DFT results

[r2SCAN meta-GGA] CaZnF4 (Cmc21, orthorhombic): E_hull = 64 meV atom⁻¹, cohesive energy = 4.53 eV per atom, crystallographic density Dx = 3.93 g/cm³
[r2SCAN meta-GGA] Ra3CaF8 (I4/mmm): E_hull = 54 meV atom⁻¹, cohesive energy = 5.19 eV per atom, crystallographic density Dx = 6.20 g/cm³, SOC-corrected formation energy = -4.060 eV per atom
[r2SCAN+U] CaVP2O7 (P-1): E_hull = 0.0 meV atom⁻¹, crystallographic density Dx = 3.43 g/cm³
[r2SCAN meta-GGA] Fr3BeH5 (I4/mcm, tetragonal): E_hull = 10 meV atom⁻¹, crystallographic density Dx = 5.47 g/cm³, SOC-corrected formation energy = -0.292 eV per atom
[r2SCAN meta-GGA] TcSeS (F-43m): E_hull = 0.0 meV atom⁻¹, cohesive energy = 4.59 eV per atom, crystallographic density Dx = 6.10 g/cm³
[r2SCAN+rVV10] Rb3BP2 (C2/c, monoclinic): E_hull = 0.0 meV atom⁻¹, cohesive energy = 3.19 eV per atom, crystallographic density Dx = 2.87 g/cm³
[r2SCAN+rVV10] Gd10C4Cl17 (P-1, triclinic): E_hull = 0.0 meV atom⁻¹, cohesive energy = 5.28 eV per atom, crystallographic density Dx = 4.73 g/cm³
[r2SCAN meta-GGA] Ce7Ir3 (P63mc, hexagonal): E_hull = 0.0 meV atom⁻¹, cohesive energy = 5.49 eV per atom, crystallographic density Dx = 9.68 g/cm³
[r2SCAN meta-GGA] Ce4Si3S12 (R3c): E_hull = 13 meV atom⁻¹, cohesive energy = 5.11 eV per atom, crystallographic density Dx = 3.97 g/cm³ [experiment: density = 4.028 g/cm³ (trigonal, X-ray density)]
[r2SCAN+rVV10] C30H24N4O2 (P1, triclinic): E_hull = 189 meV atom⁻¹, cohesive energy = 5.26 eV per atom, crystallographic density Dx = 1.38 g/cm³
[r2SCAN+rVV10] LiBaTmTe3 (Cmcm, orthorhombic) (remark: 4f levels left out): E_hull = 0.0 meV atom⁻¹, crystallographic density Dx = 6.15 g/cm³, SOC-corrected formation energy = -1.710 eV per atom
[r2SCAN+rVV10] C21H17NO (P21): E_hull = 156 meV atom⁻¹, cohesive energy = 5.29 eV per atom, crystallographic density Dx = 1.39 g/cm³
[r2SCAN meta-GGA] Rb3AgSi4 (Pmmn, orthorhombic): E_hull = 0.0 meV atom⁻¹, cohesive energy = 3.09 eV per atom, crystallographic density Dx = 3.07 g/cm³
[r2SCAN+rVV10] Y2ZnTe4 (Pnma, orthorhombic): E_hull = 40 meV atom⁻¹, cohesive energy = 4.23 eV per atom, crystallographic density Dx = 5.36 g/cm³, SOC-corrected formation energy = -1.307 eV per atom
[r2SCAN+rVV10] C14H16O8S (P21, monoclinic): E_hull = 237 meV atom⁻¹, cohesive energy = 4.81 eV per atom, crystallographic density Dx = 1.58 g/cm³
[r2SCAN meta-GGA] K3TeF7 (Cm, monoclinic): E_hull = 31 meV atom⁻¹, cohesive energy = 3.68 eV per atom, crystallographic density Dx = 3.05 g/cm³, SOC-corrected formation energy = -2.673 eV per atom